Calculated properties

Compound	Space group	Method	Energy above the ground-state hull [meV per atom]	Atomisation energy per atom [eV/atom]	D(E$_F$) [per eV per atom]	Unrenormalized Sommerfeld coefficient γ$_0$ [mJ/(mol K²)]	Crystal density [g/cm³]
Sr$_2$RuGaN	P4/mmm	r²SCAN	118	3.94	0.40	4.70	5.45